Calculated properties

With r2SCAN+SOC, we obtain for mobile holes (h⁺) in β-Ag2Te (remark: The undoped crystal's own electrons and holes change the coefficient by 10 μV/K or more up to 10²⁰ per cm³ at 300 K, up to 10²⁰ at 600 K and up to 10²⁰ at 900 K, and the second set's often at heavier doping and lower temperature too. Those values hang on the overlap, and on giving electrons and holes the same relaxation time. r2SCAN can close a real gap. HSE06 gives these bands a gap of 0.03 eV) a thermopower S with 1e+18 carriers/cm³ at 900 K of 1 uV/K, a thermopower S with 1e+19 carriers/cm³ at 900 K of 11 uV/K, a thermopower S with 1e+20 carriers/cm³ at 900 K of 102 uV/K and a thermopower S with 1e+21 carriers/cm³ at 900 K of 131 uV/K.

Calculations on mobile holes (h⁺) in Ca2MgO3 (space group P-3m1) with r2SCAN+SOC yield a thermopower S with 1e+18 carriers/cm³ at 900 K of 793 uV/K, a thermopower S with 1e+19 carriers/cm³ at 900 K of 595 uV/K, a thermopower S with 1e+20 carriers/cm³ at 900 K of 400 uV/K and a thermopower S with 1e+21 carriers/cm³ at 900 K of 220 uV/K.

With HSE06+SOC, we obtain for n-type conduction in KNa2BN2 (space group I4/mmm) a thermopower S with 1e+18 carriers/cm³ at 900 K of -533 uV/K, a thermopower S with 1e+19 carriers/cm³ at 900 K of -336 uV/K and a thermopower S with 1e+20 carriers/cm³ at 900 K of -154 uV/K.

With r2SCAN+SOC, we obtain for mobile holes (h⁺) in Sr3In2O6 (space group I4/mmm) a thermopower S with 1e+18 carriers/cm³ at 900 K of 690 uV/K, a thermopower S with 1e+19 carriers/cm³ at 900 K of 493 uV/K, a thermopower S with 1e+20 carriers/cm³ at 900 K of 297 uV/K and a thermopower S with 1e+21 carriers/cm³ at 900 K of 123 uV/K.

Calculations on holes in Sr2P2O7 (space group Pnma) with r2SCAN+SOC yield a thermopower S with 1e+18 carriers/cm³ at 900 K of 762 uV/K, a thermopower S with 1e+19 carriers/cm³ at 900 K of 564 uV/K, a thermopower S with 1e+20 carriers/cm³ at 900 K of 366 uV/K and a thermopower S with 1e+21 carriers/cm³ at 900 K of 171 uV/K.

With r2SCAN+SOC, we obtain for n-type conduction in CaAl2Sb2O7 (space group R32) a thermopower S with 1e+18 carriers/cm³ at 900 K of -706 uV/K, a thermopower S with 1e+19 carriers/cm³ at 900 K of -508 uV/K, a thermopower S with 1e+20 carriers/cm³ at 900 K of -309 uV/K and a thermopower S with 1e+21 carriers/cm³ at 900 K of -116 uV/K.

Calculations on electrons in ZnGaAlTe4 (space group I-4) with r2SCAN+SOC yield a thermopower S with 1e+18 carriers/cm³ at 900 K of -551 uV/K, a thermopower S with 1e+19 carriers/cm³ at 900 K of -357 uV/K, a thermopower S with 1e+20 carriers/cm³ at 900 K of -187 uV/K and a thermopower S with 1e+21 carriers/cm³ at 900 K of -96 uV/K.

With r2SCAN+SOC, we obtain for electrons in WO3 (space group Pbcm) a thermopower S with 1e+18 carriers/cm³ at 900 K of -639 uV/K, a thermopower S with 1e+19 carriers/cm³ at 900 K of -441 uV/K, a thermopower S with 1e+20 carriers/cm³ at 900 K of -250 uV/K and a thermopower S with 1e+21 carriers/cm³ at 900 K of -93 uV/K.

With r2SCAN+SOC, we obtain for n-type conduction in MgHgS2 (space group P-4m2) a thermopower S with 1e+18 carriers/cm³ at 900 K of -430 uV/K, a thermopower S with 1e+19 carriers/cm³ at 900 K of -238 uV/K and a thermopower S with 1e+20 carriers/cm³ at 900 K of -89 uV/K.

Calculations on electrons in Ba3SiO (space group Imma) with HSE06+SOC yield a thermopower S with 1e+18 carriers/cm³ at 900 K of -40 uV/K, a thermopower S with 1e+19 carriers/cm³ at 900 K of -223 uV/K and a thermopower S with 1e+20 carriers/cm³ at 900 K of -206 uV/K.

Calculations on holes in BaHf(PO4)2 (space group P-3m1) with r2SCAN+SOC (remark: The holes are so heavy that they may hop rather than move in bands, which the calculation assumes) yield a thermopower S with 1e+18 carriers/cm³ at 900 K of 894 uV/K, a thermopower S with 1e+19 carriers/cm³ at 900 K of 696 uV/K, a thermopower S with 1e+20 carriers/cm³ at 900 K of 497 uV/K and a thermopower S with 1e+21 carriers/cm³ at 900 K of 299 uV/K.

With HSE06+SOC, we obtain for n-type conduction in α-PbO2-type GeO2 a thermopower S with 1e+18 carriers/cm³ at 900 K of -461 uV/K, a thermopower S with 1e+19 carriers/cm³ at 900 K of -267 uV/K and a thermopower S with 1e+20 carriers/cm³ at 900 K of -103 uV/K.

With r2SCAN+SOC, we obtain for n-type conduction in Hf2N2S (space group P-3m1) a thermopower S with 1e+18 carriers/cm³ at 900 K of -601 uV/K, a thermopower S with 1e+19 carriers/cm³ at 900 K of -405 uV/K, a thermopower S with 1e+20 carriers/cm³ at 900 K of -214 uV/K and a thermopower S with 1e+21 carriers/cm³ at 900 K of -71 uV/K.

With r2SCAN+SOC, we obtain for holes in Be2TeS (space group I-42d) a thermopower S with 1e+18 carriers/cm³ at 900 K of 698 uV/K, a thermopower S with 1e+19 carriers/cm³ at 900 K of 501 uV/K, a thermopower S with 1e+20 carriers/cm³ at 900 K of 311 uV/K and a thermopower S with 1e+21 carriers/cm³ at 900 K of 151 uV/K.

Calculations on n-type conduction in BPS4 (space group I222) with r2SCAN+SOC yield a thermopower S with 1e+18 carriers/cm³ at 900 K of -695 uV/K, a thermopower S with 1e+19 carriers/cm³ at 900 K of -497 uV/K, a thermopower S with 1e+20 carriers/cm³ at 900 K of -301 uV/K and a thermopower S with 1e+21 carriers/cm³ at 900 K of -127 uV/K.

Calculations on n-type conduction in LaBiOSe2 (space group P4/nmm) with r2SCAN+SOC (remark: The undoped crystal's own electrons and holes change the coefficient by 10 μV/K or more up to 10¹⁹ per cm³ at 600 K and up to 10¹⁹ at 900 K, and the second set's often at heavier doping and lower temperature too. Those values hang on the gap, and on giving electrons and holes the same relaxation time. r2SCAN usually makes a gap too narrow. HSE06 gives these bands a gap of 0.44 eV) yield a thermopower S with 1e+18 carriers/cm³ at 900 K of -130 uV/K, a thermopower S with 1e+19 carriers/cm³ at 900 K of -177 uV/K, a thermopower S with 1e+20 carriers/cm³ at 900 K of -158 uV/K and a thermopower S with 1e+21 carriers/cm³ at 900 K of -69 uV/K.